Simulation summary

Compound  Space group  Method  Result
Rh4IrPt7  P-3m1  r²SCAN  mean interband ε2 from 800 to 2500 nm 70
Hf4AuZnN2  P-6m2, #187  r²SCAN  width of hyperbolic range 0.00 eV; mean interband ε2 from 800 to 2500 nm 31
Pb2CeF8  C2/m, #12  r²SCAN  r2SCAN gap without the coupling 1.38 eV
Sc3ZrPd4  R-3m, #166  r²SCAN  absorption of a small sphere in water (400 to 700 nm) 28 μm²/μm³; absorption of a small sphere in water (700 to 1350 nm) 6.7 μm²/μm³
Nb2Mo3O14  Imm2  DD-r2SCANH with spin-orbit coupling  excess of the least direct gap over the band gap by DD-r2SCANH 0.55 eV
Sc2CS  R-3m, #166  r²SCAN  reflectance (450 nm) 36 %; reflectance (550 nm) 39 %; reflectance (633 nm) 38 %; reflectance (650 nm) 38 %
NaLiSnBr4  Imma  r2SCAN+rVV10  field gradient Vzz (Na) 0.31 ×10²¹ V/m²; field gradient's asymmetry (Na) 0.43; quadrupole coupling size (Na) 0.788 MHz; highest NQR line (Na) 0.406 MHz; field gradient Vzz (Li) -0.046 ×10²¹ V/m²; field gradient's asymmetry (Li) 0.78
MnGa3  Pnma  r²SCAN  bulk modulus 65 GPa
Na3RuBr7  Cm, #8  r2SCAN+rVV10  distance to the next valence band of its spin 0.44 eV
In11Sn  P6/mmm, #191  r²SCAN  colour CIELAB (L*) 96; colour CIELAB (a*) 0.00; colour CIELAB (b*) 0.00; colour CIELAB (C*) 0.00
Sc3CoGa5  P-62m, #189  r²SCAN  nearest neighbours (Co–Ga) 2.54 Å; nearest neighbours (Ga–Ga) 2.57 Å; nearest neighbours (Sc–Co) 2.65 Å
MnSnF4  P-1, #2  r2SCAN+U shifted to the HSE06 gap  refractive index at long wavelengths 1.73; electronic permittivity 3.00; refractive index at 589 nm 1.77; birefringence at long wavelengths 0.058; birefringence at 589 nm 0.070; Abbe number 27